First-principles data

## wurtzite GaN (P63mc), P on N's site next to a vacancy of Ga
r²SCAN results
remark: P_N–v_Ga can rearrange into a lower defect
E_rel (lowest found at r = 3.23 Å, q = -3, zero at the nearest pair): 1.00 eV
E_rel (lowest found at r = 3.73 Å, q = -3, zero at the nearest pair): 1.19 eV
E_rel (lowest found at r = 3.74 Å, q = -3, zero at the nearest pair): 1.16 eV
E_rel (lowest found at r = 4.54 Å, q = -3, zero at the nearest pair): 1.16 eV

## monoclinic hafnia (P2_1/c), Ba–W defect pair (Ba_Hf–W_Hf)
r²SCAN results
E_rel (lowest found at r = 4.54 Å, q = 0, zero at the nearest pair): 0.84 eV